Simulation summary

MgAlTiS4 (Imma); HSE06; maximum absolute local magnetic moment on Ti (atomic-sphere integration) 0.80 μB
CaLa2Ta2N6 (I4/mmm, no. 139), hole-type charge carriers; r2SCAN + spin-orbit coupling (remark: The undoped crystal's own electrons and holes change the coefficient by 10 μV/K or more up to 10¹⁸ per cm³ at 300 K, up to 10¹⁹ at 600 K and up to 10²⁰ at 900 K, and the second set's often at heavier doping and lower temperature too. Those values, of which some even have their sign reversed, hang on the gap, and on giving electrons and holes the same relaxation time. r2SCAN usually makes a gap too narrow. HSE06 gives these bands a gap of 0.78 eV); peak τ-scaled power factor σS²/τ at 300 K 6.0 ×10¹⁰ W/(m K² s); peak τ-scaled power factor σS²/τ at 600 K 13 ×10¹⁰ W/(m K² s); peak τ-scaled power factor σS²/τ at 900 K 24 ×10¹⁰ W/(m K² s)
TaRh (P21/m); SCAN (remark: doubtful: it includes the strain energy of another functional's geometry); formation energy per atom -0.55 eV atom⁻¹
a-AsTeS (atomic ratio As:Te:S = 5:58:37); r2SCAN+rVV10 (remark: a learned potential made the glass; this method failed its lab check; its conductivities tend to be low); 600 K thermal conductivity by the Allen-Feldman (AF) method 0.144 W/m·K
(001) BaSb3 surface (C2/m, no. 12), Ba-terminated, with Sb beneath; r2SCAN+rVV10; work function 2.82 eV
Al4SbAs3 (P-43m), Mn on Al's site, in the growth that favours it most; r2SCAN+rVV10 with HSE06 band edges; formation energy at the VBM for charge state +2 1.54 eV; formation energy at the VBM for charge state -1 1.71 eV
Pt7Ni5 (Pmm2), +2% biaxial strain in the (010) plane; PBEsol; computed band gap Eg 0.00 eV
Co2ZrGe2 (I4/mmm, no. 139), -0.8% biaxial strain in the (110) plane; r2SCAN; minimum optical phonon frequency ω_min at the Γ point (imaginary modes negative) 144.0 cm-1
InSiTe3, freestanding sheet, +3% biaxial strain in its plane; HSEsol; computed band gap Eg 1.36 eV
fergusonite ErNbO4; r2SCAN; Vzz(Nb) -9.78 ×10²¹ V/m²; asymmetry parameter η of the Nb EFG tensor 0.57; absolute value of the nuclear quadrupole coupling constant of niobium 75.7 MHz; highest Nb NQR frequency 12.3 MHz
Ba2InBiAs (P21/m); r2SCAN+rVV10; total ms (with SOC) 0.29 μB per formula unit
La7C2Bi3 (Cmmm, no. 65); r2SCAN+rVV10 (remark: elastically unstable); density 7.77 g/cm3
rutile GeO2, interstitial vanadium diffusion, 3+ charge state, unpaired electrons: 2; r2SCAN; Em along [0 0 1] 0.73 eV; upper-bound migration barrier for 3D percolation 0.92 eV
GaAlO3 (R32, no. 155); r2SCAN; electron effective mass 0.35 m₀
YMnGeO5 (P-1, no. 2); r2SCAN+U; energy above the convex hull 18 meV per atom; density 5.20 g/cm3
a-AsSbTe (atomic ratio As:Sb:Te = 35:17:48); r2SCAN+D3 (remark: a learned potential made the glass); ΔEf 0.071 eV atom⁻¹
AgCu2PSe4 (I-42m, no. 121), hole-type charge carriers; r2SCAN + spin-orbit coupling (remark: The undoped crystal's own electrons and holes change the coefficient by 10 μV/K or more up to 10¹⁸ per cm³ at 600 K and up to 10¹⁹ at 900 K, and the second set's often at heavier doping and lower temperature too. Those values, of which some even have their sign reversed, hang on the gap, and on giving electrons and holes the same relaxation time. r2SCAN usually makes a gap too narrow. HSE06 gives these bands a gap of 1.22 eV); thermopower at 300 K for a doping level of 1e+18 cm⁻³ 473 μV/K; thermopower at 300 K for a doping level of 1e+19 cm⁻³ 291 μV/K; thermopower at 300 K for a doping level of 1e+20 cm⁻³ 164 μV/K; thermopower at 300 K for a doping level of 1e+21 cm⁻³ 84 μV/K
ZrGeO4 (Cmmm), at 4 GPa; PBEsol; minimum optical phonon frequency ω_min at the Γ point (imaginary modes negative) 106.4 cm-1
Ca2In5Bi (Pbam, no. 55); r2SCAN; Vzz(Ca) 0.41 ×10²¹ V/m²; asymmetry parameter η of the Ca EFG tensor 0.08; absolute value of the nuclear quadrupole coupling constant of calcium 0.409 MHz; highest Ca NQR frequency 0.088 MHz; Vzz(Bi) 61.8 ×10²¹ V/m²; asymmetry parameter η of the Bi EFG tensor 0.33
AgFeCr4Se8 (F-43m, no. 216); r2SCAN; bulk modulus K 74 GPa
La2Rh2Pd (Immm, no. 71); r2SCAN; average Bader volume of La 21.2 Å³; average Bader volume of Rh 21.7 Å³; average Bader volume of Pd 22.3 Å³
Cs2MnS2 (Ibam); r2SCAN; mean atomic spin moment of manganese including its induced spin density 4.85 μB
Yb2Zn(SO4)2(TeO3)2 (P-1, no. 2); r2SCAN; valence band effective density of states Nv at 300 K 6.3e+20 per cm³; VB1–VB2 splitting in the spin channel of the VBM 0.01 eV; E_VBM − E_VBM(opposite spin) 0.04 eV
Zr3Pd (Pm-3n, no. 223); r2SCAN; interband contribution to ε2 at 0.5 eV 80; interband contribution to ε2 at 0.75 eV 64; interband contribution to ε2 at 1 eV 54; interband contribution to ε2 at 1.25 eV 42; interband contribution to ε2 at 1.5 eV 43; interband contribution to ε2 at 2 eV 27
MnFe4 (I4/m, no. 87); r2SCAN; (ρλ)_max (worst transport axis) 11.8 ×10⁻¹⁶ Ω m²; degree of transport spin polarisation 56 %
Mg2(PO4)Cl (Pna21, no. 33); r2SCAN (remark: signs depend on the cell's orientation); electrooptic constant r23 -0.66 pm/V; electrooptic constant r33 0.51 pm/V; electrooptic constant r42 -0.47 pm/V; electrooptic constant r13 -0.05 pm/V; electrooptic constant r51 0.00 pm/V
ScMgPt4Ga2 (P4/mmm, no. 123); r2SCAN; ħω_p 6.21 eV; RMS Fermi velocity 9.19 ×10⁵ m/s; ρ0λ product 11.9 ×10⁻¹⁶ Ω m²; lowest Drude plasma frequency 2.29 eV; ωp,max 7.43 eV; electrical resistivity times electron mean free path (ρ·λ) for transport along the best axis 8.35 ×10⁻¹⁶ Ω m²
CaIrSi3 (I4mm, no. 107); r2SCAN; Ca 3d projected DOS at the Fermi level (states/eV per Ca atom) 0.24; Ir 5d projected DOS at the Fermi level (states/eV per Ir atom) 0.35; Si 3p projected DOS at the Fermi level (states/eV per Si atom) 0.28
(010) Fe5Ni surface (Cmmm, no. 65); r2SCAN; specific surface energy 2.36 J/m2
YNiSn3 (Pbcm, no. 57); r2SCAN; Vzz(Y) 1.78 ×10²¹ V/m²; asymmetry parameter η of the Y EFG tensor 0.92; Vzz(Ni) 1.31 ×10²¹ V/m²; asymmetry parameter η of the Ni EFG tensor 0.77; absolute value of the nuclear quadrupole coupling constant of nickel 5.14 MHz; highest Ni NQR frequency 2.82 MHz
SrCe2O4 (Pnma, no. 62); r2SCAN+U; depth of the other spin channel's band edge below the valence band maximum 3.08 eV; spin splitting between the conduction band edges 0.16 eV
SrCaSn (P4/nmm, no. 129), recoil-free γ-ray resonance absorption by tin-119; r2SCAN; tin isomer shift referenced to SnO2 or CaSnO3 1.81 mm/s; Mössbauer quadrupole splitting of tin -0.21 mm/s; Vzz(Sn) 2.57 ×10²¹ V/m²; asymmetry parameter η of the Sn EFG tensor 0.00